DFT results

crystal & symmetry & method & result \\
\hline
marcasite FeTe₂ & - & revPBE & cell volume (Z = 2) 130.4 Å³ \\
LiFeS₂ & I222, No. 23 & r2SCAN & unit cell volume 343.4 Å³; number of formula units Z 4 \\
Sr₂SnI₆ & C2/m, No. 12 & LDA & cell volume V (18 atoms) 724.3 Å³ \\
CsRbNa₂SeS & Amm2, No. 38 & PET-MAD-S 1.6 (machine-learned potential) & unit cell volume 1465 Å³; number of formula units Z 8 \\
MgGeN₂ & R3̄m, No. 166 & PBE+D3(BJ) & conventional cell volume (hexagonal axes, Z = 3) 116.2 Å³ \\
SrCa₂LaIr & P4/mmm, No. 123 & r2SCAN & volume of the conventional unit cell 185.1 Å³; number of atoms in the cell 5; volume per atom 37.02 Å³ \\
Na₂PtH₄ & I4/mmm, No. 139 & PET-OMAD-S (machine-learned potential) & cell volume V 179.0 Å³; number of formula units Z 2 \\
TaNbRu₃ & Cmcm, No. 63 & HSE06 & unit cell volume 309.2 Å³; number of atoms in the cell 20 \\